compound	symmetry	case	theory	remark	maximum zone-center phonon frequency (no LO-TO splitting) [cm⁻¹]
MnGa	Cmcm, orthorhombic	[100]–[010] shear strain: +1.2%	DFT (PBEsol)	without LO-TO splitting	296
KSe8	I4/mmm, tetragonal	-	HSE06 hybrid DFT	without LO-TO splitting	385